Q: What does r2SCAN give for RuPd2Pt9 (P4/mmm, No. 123)?
A: The density of states at the Fermi level is 1.45 per eV per atom.

Task: estimate the r2SCAN result for CaRhCuGe2 (I-4m2, No. 119).
Answer: density of states at the Fermi level 0.53 per eV per atom

Task: estimate the r2SCAN result for BaMgIn2Ge (Imm2, No. 44).
Answer: density of states at the Fermi level 0.27 per eV per atom

Q: What does r2SCAN give for VRh6Zn (P4/mmm)?
A: The density of states at the Fermi level is 1.06 per eV per atom.

Q: What does r2SCAN give for La2In2Ga (C2/m)?
A: The density of states at the Fermi level is 0.61 per eV per atom.

Q: What does r2SCAN give for V3Ni6Al (P2_1/m, No. 11)?
A: The density of states at the Fermi level is 0.77 per eV per atom.

Q: What does r2SCAN give for Sc4MgRh2 (R-3m, No. 166)?
A: The density of states at the Fermi level is 0.76 per eV per atom.

Q: What does r²SCAN+rVV10 give for SrZrAs2 (R3m, No. 160)?
A: The density of states at the Fermi level is 0.15 per eV per atom.

Q: What does r2SCAN give for Sc4PdGa3 (Pmm2, No. 25)?
A: The density of states at the Fermi level is 0.60 per eV per atom.

Q: What does r2SCAN give for Ti2Ni12P7 (P-6, No. 174)?
A: The density of states at the Fermi level is 0.40 per eV per atom.

Q: What does r2SCAN give for Sr3Au4Zn4 (Immm)?
A: The density of states at the Fermi level is 0.49 per eV per atom.

Task: estimate the r2SCAN result for ThMn4Al8 (I4/mmm).
Answer: density of states at the Fermi level 0.44 per eV per atom

Task: estimate the r2SCAN result for Pd4In3Sn (Im-3m, No. 229).
Answer: density of states at the Fermi level 0.27 per eV per atom

Q: What does r2SCAN give for Sr2La4Sn3O2 (I4/mmm)?
A: The density of states at the Fermi level is 0.20 per eV per atom.

Q: What does r2SCAN give for Sr2Pd5Au12 (R-3m, No. 166)?
A: The density of states at the Fermi level is 0.31 per eV per atom.

Q: What does r2SCAN give for Ag2In8Ga3 (Cmmm, No. 65)?
A: The density of states at the Fermi level is 0.43 per eV per atom.